Calculated properties

DFT (r2SCAN) predicts that orthorhombic Sr₄TiRuO₈ (space group Cmmm) has a mean phonon frequency of 293 cm⁻¹, a Debye temperature from the mean phonon frequency of 562 K, a largest gap in the phonon spectrum of 108 cm⁻¹, a zero-point vibrational energy (ZPVE) of 54.5 meV per atom and a cv at 298 K of 0.460 kJ/(kg K).